Calculated properties

crystal	symmetry	case	method	result	measured
monoclinic TlKTeSe4	Cm	+2.4% biaxial strain in the (001) plane	DFT-PBEsol	lowest q = 0 optical phonon frequency ν_opt (minus sign if imaginary) 32.19 cm^-1	-
tetragonal Pd4PtNiMg6	I4/mmm	+1.6% uniaxial strain along [001]	DFT-r2SCAN	lowest q = 0 optical phonon frequency ν_opt (minus sign if imaginary) 81.83 cm^-1	-
wurtzite AlP	P63mc	-	DFT-PBEsol	lowest q = 0 optical phonon frequency ν_opt (minus sign if imaginary) 99.09 cm^-1; average lattice thermal conductivity at 300 K 75.70 W/m·K; basal-plane (⊥ c) lattice thermal conductivity at T = 300 K 76.25 W/m·K; κL along the c axis at 300 K 74.59 W/m·K; mean phonon thermal conductivity κph at 300 K, excluding phonon-isotope scattering 75.70 W/m·K	AlP (cubic, F-43m): thermal conductivity = 92 W/(m K); AlP (zincblende, F-43m): thermal conductivity = 0.9 W/(cm K), or 90 W/(m K)
orthorhombic CuNiRhHf	Pmmm	+1.6% biaxial strain in the (001) plane	PET-OMat-S (machine-learned potential)	lowest q = 0 optical phonon frequency ν_opt (minus sign if imaginary) 130.4 cm^-1	-
hexagonal Al2Cu3Ta	P6_3/mmc	-	SevenNet-0 (machine-learned potential)	lowest q = 0 optical phonon frequency ν_opt (minus sign if imaginary) 14.11 cm^-1	-
Ga2AlAs3	C2221	-	PET-OMat-S (machine-learned potential)	lowest q = 0 optical phonon frequency ν_opt (minus sign if imaginary) 71.79 cm^-1; average lattice thermal conductivity at 300 K 24.12 W/m·K; mean phonon thermal conductivity κph at 300 K, excluding phonon-isotope scattering 24.41 W/m·K	-
orthorhombic Pb2HfGeO8	Cmm2	-	DFT-PBEsol	lowest q = 0 optical phonon frequency ν_opt (minus sign if imaginary) 63.93 cm^-1; average lattice thermal conductivity at 300 K 10.32 W/m·K; mean phonon thermal conductivity κph at 300 K, excluding phonon-isotope scattering 10.37 W/m·K	-
trigonal CuInS2	P3m1	on the lattice of YCuS2	DFT-HSE06	lowest q = 0 optical phonon frequency ν_opt (minus sign if imaginary) -28.41 cm^-1	-
Li2SiTeO6	R3	-	DFT-PBEsol	lowest q = 0 optical phonon frequency ν_opt (minus sign if imaginary) 207.0 cm^-1; mean high-frequency relative permittivity 3.476; direction-averaged n(0) 1.864; linear birefringence (e-ray index minus o-ray index) -0.217	-
monoclinic Ag2SiSe3	P2_1/c	-	DFT-HSE06	lowest q = 0 optical phonon frequency ν_opt (minus sign if imaginary) 23.91 cm^-1	-
Zr3In	Pmmm	-	DFT-PBEsol	lowest q = 0 optical phonon frequency ν_opt (minus sign if imaginary) 111.2 cm^-1; electron-phonon coupling parameter 0.822; electron mean free path (EMFP) at 300 K 2.646 nm	-
LaRuGe2	R-3m	on the lattice of LaNiGe2	DFT-PBEsol	lowest q = 0 optical phonon frequency ν_opt (minus sign if imaginary) 122.7 cm^-1	-